Simulation summary

Within r²SCAN, ZnTiO3 (P-1) ((001) plane strained biaxially by +1%) is found to have a longest O bond length in the first coordination shell of 2.212 Å and a strain perpendicular to the (001) plane of -1.109 %.